DFT results

Q: What does r²SCAN give for Ti2WCu in Fm-3m?
A: The Im ε_inter at ħω = 3 eV is 23 and the Im ε_inter at ħω = 5 eV is 12.

Task: estimate the HSE12 result for a (001) thin film of TbScGe (approx. thickness 8 Å, Lu instead of the outermost Tb).
Answer: work function Φ 2.47 eV